crystal; space group; method; C11 [GPa]; C12 [GPa]; C13 [GPa]; C22 [GPa]; C23 [GPa]; C33 [GPa]
HfBaTe3; Pnma, #62; r2SCAN+rVV10; 46.3; 27.4; 32.6; 77.5; 23.2; 68.0